Q: What does DFT (r2SCAN) give for Ni3FeTe4 (space group No. 215)?
A: The E above hull is 66 meV/atom, the E_coh per atom is 3.59 eV/atom, the total density of states (TDOS) at EF is 0.63 per eV per atom, the bare Sommerfeld coefficient is 11.84 mJ/(mol K²), the crystallographic density Dx is 6.79 g/cm3 and the formation enthalpy with spin-orbit coupling is -0.123 eV/atom.